DFT results

- Zr2PdSi2 (space group P4/mbm): r2SCAN meta-GGA D(E) averaged from about 0.4 eV below to about 0.4 eV above EF 0.370 states/eV per atom